DFT results

| Compound | Symmetry | Case | Functional | Remark | Result |
|---|---|---|---|---|---|
| Y₃CO | No. 12 | spin-orbit: if heavy | r2SCAN with the coupling to phonons | - | Sommerfeld constant from r2SCAN with any spin-orbit coupling correction included 7.88 mJ/(mol K²) |
| Y3Al5O12 | Ia-3d | Fe migration by the interstitial mechanism, garnet, charge +3, unpaired electrons: 5 | hybrid DFT (HSE06) | - | migration barrier for 3D percolation 0.90 eV |
| MnAl2TiO6 | R3 | - | r2SCAN+U | - | B/G 2.03; longitudinal speed of sound 8.95 km/s; transverse acoustic velocity 4.88 km/s; average sound speed v_avg 5.45 km/s; θ_D 765 K; theoretical minimum κ_L 2.3 W m-1 K-1 |
| Sr3SbBO3 | P63/mmc | Sb on O's site, in the growth that favours it most | r2SCAN with HSE06 band edges | - | formation energy with the Fermi level at midgap 3.64 eV |
| Ag₂CdGeS₄ | No. 31 | germanium antisite on the cadmium site (Ge_Cd) | r2SCAN with HSE06 band edges | further charges may be stable | PL band width W(300 K) for electron capture by the +2 state 0.42 eV |
| spinel MgSc₂Te₄ | - | - | r2SCAN+rVV10 shifted to the HSE06 gap | - | α_direct at λ = 589 nm 3.0 per μm; photovoltaic efficiency limit of a 0.5 μm film from direct optical transitions 18.3 % |
| Rb₂KTaSe₄ | No. 121 | - | r2SCAN+rVV10 | - | ΔE_hull 37 meV atom⁻¹; cohesive energy per atom 4.02 eV atom⁻¹; density ρ 4.36 g/cm³; spin-orbit-corrected formation energy per atom -1.299 eV atom⁻¹ |
| LiCeCuS₃ | No. 11 | - | r2SCAN shifted to the HSE06 gap | - | n_∞ 3.28; ion-clamped dielectric constant 10.8; n at 589 nm 2.81; long-wavelength refractive-index anisotropy 0.542; birefringence at 589 nm 0.447; direct optical absorption onset E_onset at 1 μm⁻¹ 1.20 eV |
| Sr₂Sn | No. 62 | native strontium interstitial (Srᵢ), at the chemical potential limit most favorable to the defect | r2SCAN with HSE06 band edges | further charges may be stable | formation energy with the Fermi level at midgap 1.80 eV |
| Eu₆UO₁₂ | No. 148 | - | DFT (r2SCAN) | - | nearest-neighbour U–O distance 2.09 angstrom; nearest-neighbour Eu–O distance 2.25 angstrom |
| GdYIn₂Al₄ | No. 123 | (1,1) superlattice | hybrid DFT (HSE06) | - | E_form -0.4 eV atom⁻¹ |
| thulium orthoferrite | No. 62 | - | r2SCANh | - | E_form -3.0 eV atom⁻¹ |
| MgNbVO₆ | No. 102 | - | DFT (r2SCAN) | - | size of the Nb NMR quadrupolar coupling C_Q 22.5 MHz; highest zero-field quadrupole resonance frequency of the Nb nuclei 3.71 MHz; EFG tensor eigenvalue V_zz for V 2.55 ×10²¹ V/m²; quadrupole asymmetry parameter for vanadium 0.32; size of the V NMR quadrupolar coupling C_Q 3.21 MHz; highest zero-field quadrupole resonance frequency of the V nuclei 0.680 MHz |
| BaPdO₃ | No. 12 | - | vdW-DF | - | theoretical smallest valence-to-conduction band gap at the same k-point 1.447 eV |
| MnPd₅As | No. 123 | - | r2SCAN+rVV10 | - | mean density of states in a window of roughly ±0.4 eV centred on E_F 0.303 states/eV per atom; electron spin polarization in an energy window around E_F 26.36 %; largest single-site spin moment (m_max) 4.322 Bohr magnetons |
| Ga2Te2IBr | Cm | - | r2SCAN shifted to the HSE06 gap with spin–orbit coupling | - | index of refraction along c at a wavelength of 589 nm 2.48; index of refraction for 589 nm light polarized perpendicular to the bc-plane 2.59; RI at 589 nm (along b) 2.76 |
| LaFeSi₂ | No. 11 | - | DFT (r2SCAN) | - | elastic constant C46 0.1 GPa |
| CdInPTe | No. 160 | - | PET-OMAD-S (machine-learned potential) | - | elastic tensor component C44 17.72 GPa; Poisson's ratio from the Hill-averaged bulk and shear moduli 0.316; isotropic aggregate V_P 3.807 km/s; speed of sound (shear waves, polycrystal) 1.975 km/s; Debye temperature derived from elastic moduli 213.2 K |
| CaPO3F·2H2O | P-1 | - | r2SCAN+rVV10 | - | m_e* 0.54 m_e |
| Ca₂PbGeCl₈ | No. 10 | - | r2SCAN with spin–orbit coupling | - | valence-band spin splitting Δ_v 0.00 meV; valence-band spin-splitting strength α_v 0.00 eV Å; energy separation of the spin-split conduction bands 0.00 meV; SOC-induced spin-splitting parameter α (conduction band) 0.00 eV Å |
| B2 NiAl | Pm-3m | dilute Sn solute | DFT (r2SCAN) | it replaces Al | solution energy referenced to the solute chemical potential at saturation 0.83 eV; volume change ΔV 7.5 Å³ per solute atom |
| ordered Cd₀.₅Zn₀.₅Se | No. 8 | selenium antisite on the cadmium site (Se_Cd), 2a position with (x, y, z) = (0, 0, 0) | r2SCAN+rVV10 with HSE06 band edges | - | zero-phonon line for electron capture in charge state +1 1.38 eV; reorganisation energy λ for electron capture by a centre of charge +1 0.55 eV; average vibrational quantum for electron capture by a centre of charge +1 19 meV; HR factor S, lower limit (e⁻ capture, charge state +1) 29.4; classical barrier for nonradiative electron capture in the +1 charge state 0.31 eV; emission maximum assuming radiative electron capture by a center of charge +1 0.83 eV |
| Sr2PtGa10 | I4/mmm | - | DFT (r2SCAN) | - | maximum ρλ over the transport axes 38.5 ×10⁻¹⁶ Ω m² |
| Ta₇Mo₅ | No. 65 | - | DFT (r2SCAN) | - | maximum ρλ over the transport axes 12.0 ×10⁻¹⁶ Ω m² |